Pb6OSe5 (C2/m) | SevenNet-0 (machine-learned potential) | volume of the unit cell (Z = 2): 687.7 Å³